Calculated properties

[r²SCAN+rVV10] RbKFe₂Se₄ (space group C2, monoclinic): heat of formation = -0.9 eV/atom
[r2SCAN] Li₃CaFeN₃ (space group R-3, rhombohedral): heat of formation = -0.6 eV/atom
[r²SCAN+rVV10] Ta₂Se₃ (space group P2₁/m, monoclinic): heat of formation = -0.9 eV/atom
[r2SCAN] Pd₆ZnAl (space group P4/mmm, tetragonal): heat of formation = -0.5 eV/atom
[r2SCAN] MgCoO₂ (space group P3m1, trigonal): heat of formation = -2.0 eV/atom
[r2SCAN] Cd₃Ge₅Se₂Te₆ (space group Cm, monoclinic) (remark: doubtful: it includes the strain energy of another functional's geometry): heat of formation = -0.2 eV/atom
[LDA] LiVTe₂ (space group P-6m2, hexagonal) (remark: doubtful: it includes the strain energy of another functional's geometry): heat of formation = -0.4 eV/atom
[r2SCAN] Ca₃WO₆ (tricalcium tungstate) (space group P2₁/c, monoclinic): heat of formation = -3.1 eV/atom; vs expt.: formation enthalpy = -2930.5 kJ/mol (298 K)